DFT results

With GFN1-xTB (tight binding), we obtain for Ge7Si (Pmm2) a volume of the conventional unit cell of 192.3 Å³, a number of formula units Z of 1 and a volume per atom of 24.04 Å³.
Calculations on AlRh7 (Fm-3m) with hybrid DFT (HSE06) yield a cell volume (Z = 4) of 430.5 Å³.
With PW91, we obtain for SiSn (F-43m) a volume of the conventional unit cell of 226.8 Å³ and a number of atoms in the cell of 8.
With r2SCAN+rVV10, we obtain for cubic CsK2Sb a volume of the unit cell (16 atoms) of 624.3 Å³ and a volume per atom of 39.02 Å³.
With MACE-MPA-0 (machine-learned potential), we obtain for C2SiTi (P63mc) a unit cell volume (8 atoms) of 94.83 Å³.
Calculations on ReOs7 (P-6m2) with DFT (r2SCAN) yield a unit cell volume of 112.9 Å³, a number of atoms in the cell of 8 and a volume per atom of 14.11 Å³.
With r2SCANh, we obtain for BeMgP4Sn2 (I-4) a cell volume of 354.9 Å³ and a number of formula units Z of 2.
Calculations on Cu5O13TlV3 (P-1) with r2SCAN+U yield a unit cell volume (44 atoms) of 536.4 Å³.
With r2SCAN+rVV10, we obtain for La2Se4Zn (P21/m) a cell volume V (Z = 2) of 368.1 Å³.
With DFT-PBEsol, we obtain for ordered Mg0.75Hg0.25O (P-6m2) a volume of the unit cell (8 atoms) of 103.7 Å³.
Calculations on Al2GaN2Sb (I-4m2) with MS1 yield a unit cell volume (Z = 2) of 191.4 Å³ and a volume per atom of 15.95 Å³.
Calculations on HfIn2Mg2Zr3 (Fmmm) with DFT (r2SCAN) yield a conventional cell volume of 693.8 Å³ and a number of formula units Z of 4.
Calculations on B4SiTi3 (P-6m2) with DFT-PBEsol yield a volume of the conventional unit cell of 80.72 Å³, a number of atoms in the cell of 8 and a volume per atom of 10.09 Å³.
With PBE+D3(BJ), we obtain for 1T-HfSe2 a conventional cell volume (Z = 1) of 72.62 Å³.
Calculations on HfO3Ra (Pm-3m) with DFT-PBEsol yield a unit cell volume of 73.90 Å³ and a number of formula units Z of 1.
With DFT-PBEsol, we obtain for AuIn2Zr (P4/mmm) a conventional cell volume of 79.98 Å³, a number of atoms in the cell of 4 and a volume per atom of 19.99 Å³.
Calculations on TiV7 (R-3m) with DFT-PBEsol yield a unit cell volume (hexagonal axes) of 640.3 Å³ and a number of atoms in the cell of 48.
With DFT-PBEsol, we obtain for Co2NiP6Si3 (C2) a unit-cell volume (24 atoms) of 392.1 Å³.
Calculations on Ga2Ho (P6/mmm) with DFT (r2SCAN) yield a unit-cell volume of 61.11 Å³, a number of formula units Z of 1 and a volume per atom of 20.37 Å³.
Calculations on BrCdHO (R3m) with r2SCAN+rVV10 yield a conventional cell volume (hexagonal axes) of 192.2 Å³ and a number of formula units Z of 3.
With DFT (r2SCAN), we obtain for ν-DyBO3 (P-1) a unit cell volume (20 atoms) of 220.6 Å³ and a volume per atom of 11.03 Å³.
With r2SCAN+rVV10, we obtain for KPZn (P63/mmc) a volume of the conventional unit cell of 142.2 Å³, a number of atoms in the cell of 6 and a volume per atom of 23.70 Å³.
With r2SCAN+rVV10, we obtain for BaRh2Sn (R-3m) a cell volume (hexagonal axes) of 298.4 Å³, a number of formula units Z of 3 and a volume per atom of 24.87 Å³.
Calculations on NbSi6TiW (P2) with DFT (r2SCAN) yield a unit cell volume (9 atoms) of 125.3 Å³.